Computed values

Calculations on Sc6Ir2B (P42/mmc) with r²SCAN yield a conventional cell volume (36 atoms) of 675.7 Å³.
With PBE, we obtain for tetragonal Ga6Ag9Mg5 (I-4) a conventional cell volume of 716.8 Å³, a number of atoms in the cell of 40 and a volume per atom of 17.92 Å³.
Calculations on monoclinic MnNaICl2 (P21/m) with r2SCAN+U+rVV10 yield a conventional cell volume of 321.1 Å³ and a number of atoms in the cell of 10.
With B3LYP, we obtain for vulcanite CuTe (Pmmn) (remark: it relaxed far from the starting structure) a conventional cell volume (Z = 2) of 148.2 Å³.